First-principles data

B2 RuGa (No. 221), (001) in-plane biaxial strain of +0.75% by DFT-PBEsol => lowest zone-center optical phonon frequency (negative if imaginary) 217.2 1/cm